Calculated properties

| Formula | Space group | System | Functional | Remark | Total magnetic moment per atom [Bohr magnetons per atom] |
|---|---|---|---|---|---|
| Li2PuAlH8 | P-1, triclinic | - | DFT (r2SCAN) | - | 0.0 |
| Ba5AgSi2 | I4/mcm, tetragonal | - | DFT (r2SCAN) | - | 0.1 |
| Mg30FeAlO32 | P4/mmm | - | r2SCAN+U | - | 0.0 |
| Mn2Co3Al | P-3m1, trigonal | - | DFT (r2SCAN) | the magnetic order is undecided | 1.3 |
| Sr3Fe2RuO9 | P-3m1 | - | r2SCAN+U | - | 0.4 |
| Fe9P | P63/mmc, hexagonal | - | DFT (r2SCAN) | - | 2.3 |
| Ti3Ge | I-4, tetragonal | - | DFT (r2SCAN) | - | 0.0 |
| Sr2ZnSiS5 | P21, monoclinic | - | DFT (r2SCAN) | - | 0.0 |
| C8H9CoNO6 | P-1, triclinic | - | r2SCAN+rVV10 | - | 0.0 |
| V4Mo | R-3m, rhombohedral | - | DFT (r2SCAN) | - | 0.0 |
| Ti2IrBe | F-43m, cubic | - | DFT (r2SCAN) | - | 0.2 |
| LiVSi2O6 clinopyroxene(001) slab | C2/c, monoclinic | 9.9 Å thick film | MVS | - | 0.2 |
| Gd2SbI2 | P-3m1, trigonal | - | r2SCAN+rVV10 | - | 0.0 |
| 6H-SrMnO3 | - | - | DFT (r2SCAN) | - | 0.0 |
| Y3Ni2RhAs3 | Cmcm | - | DFT (r2SCAN) | - | 0.0 |
| Fe4B6O13 | I-42m, tetragonal | - | r2SCAN+U+rVV10 | - | 0.0 |
| BaMg2O3 | Immm | - | hybrid DFT (HSE06) | - | 0.0 |
| MoB | I41/amd, tetragonal | - | DFT (PBEsol) | - | 0.0 |
| NbCo5Ga4 | P4/mmm, tetragonal | - | DFT (r2SCAN) | - | 0.0 |
| U2PN2 | I4/mmm, tetragonal | - | DFT (r2SCAN) | - | 0.6 |
| CsCl-type LuPd | Pm-3m, cubic | - | vdW-DF2 | - | 0.0 |
| Mn4Co8ZnIn3 | Pm-3m, cubic | +0.5% isotropic strain within the (110) plane | DFT (PBEsol) | - | 1.0 |
| TiNbRu2 | Cmmm, orthorhombic | - | DFT (r2SCAN) | - | 0.0 |
| orthorhombic CuTa2O6 | Pmmm, orthorhombic | - | r2SCAN+U | - | 0.0 |